Calculated properties

tetragonal AgPd2Mo (P4/mmm) was studied in r²SCAN, where its spectral width of the indefinite-permittivity range equals 0.00 eV and its interband ε2 averaged over 800–2500 nm equals 44. Within r²SCAN, monoclinic InAu4Sb (P2/c) is found to have a spectral width of the indefinite-permittivity range of 0.00 eV and an interband ε2 averaged over 800–2500 nm of 61. Within r²SCAN, tetragonal CuRh4Ni (P4/mmm) is found to have a spectral width of the indefinite-permittivity range of 0.00 eV and an interband ε2 averaged over 800–2500 nm of 83. orthorhombic SnHgRbTe3 (Cmcm) was studied in r2SCAN+rVV10, where its spectral width of the indefinite-permittivity range equals 0.11 eV and its interband ε2 averaged over 800–2500 nm equals 3.9. NbAu3Zn2 (P4/mmm) was studied in r²SCAN, where its spectral width of the indefinite-permittivity range equals 0.00 eV and its interband ε2 averaged over 800–2500 nm equals 43. Within r²SCAN, BaAg3In3 (Pmmn) is found to have a spectral width of the indefinite-permittivity range of 0.00 eV and an interband ε2 averaged over 800–2500 nm of 49. Within r²SCAN, tetragonal Sn4Au3PtSr2 (P-4m2) is found to have a spectral width of the indefinite-permittivity range of 0.00 eV and an interband ε2 averaged over 800–2500 nm of 29. orthorhombic PdWNb14 (Cmmm) was studied in r²SCAN, where its spectral width of the indefinite-permittivity range equals 0.00 eV and its interband ε2 averaged over 800–2500 nm equals 56. orthorhombic Zn8Pt3Sr3 (Immm) was studied in r²SCAN, where its spectral width of the indefinite-permittivity range equals 0.00 eV and its interband ε2 averaged over 800–2500 nm equals 33. orthorhombic Y2LaSi4 (Immm) was studied in r²SCAN, where its spectral width of the indefinite-permittivity range equals 0.00 eV and its interband ε2 averaged over 800–2500 nm equals 29. Within r²SCAN, monoclinic Cu2Ni2Mg7 (C2/m) is found to have a spectral width of the indefinite-permittivity range of 0.00 eV and an interband ε2 averaged over 800–2500 nm of 43.